Calculated properties

Compound, Space group, Theory, Cell volume V [Å³], Number of atoms in the cell
ScCu2Ga, P4/mmm, GGA-PBEsol, 59.24, 4